Calculated properties

Q: What does r2SCAN give for Ni2BaS4 (No. 11)?
A: The electron effective mass m_n* (density of states) is 2.3 mₑ, the effective density of states in the conduction band at room temperature is 8.9e+19 cm⁻³, the energy distance from the lowest conduction band to the next is 0.29 eV, the hole effective mass m_p* is 3.3 mₑ, the effective hole mass for density of states calculations is 3.7 mₑ and the effective valence band density of states (300 K) is 1.8e+20 cm⁻³.

Task: estimate the r2SCAN+rVV10 result for Sr4SbI5 (C2/m).
Answer: Pugh's ratio B/G 1.73, longitudinal wave speed c_L 2.72 km s⁻¹, transverse elastic wave velocity v_t 1.55 km s⁻¹, v_m 1.72 km s⁻¹, T_Debye 146 K and minimum lattice thermal conductivity 0.26 W/m-K